First-principles data

wolframite indium tantalate (+0.5% (001) biaxial strain) was studied in HSE06, where its distance from oxygen to the furthest atom in its first coordination sphere equals 2.136 angstrom and its strain along the (001) plane normal equals -0.444 %.
Within r2SCAN, W3CrO12 (space group Cm, monoclinic) (under an applied pressure of 5 GPa) is found to have a distance from oxygen to the furthest atom in its first coordination sphere of 2.082 angstrom and a relative volume change of -3.073 %.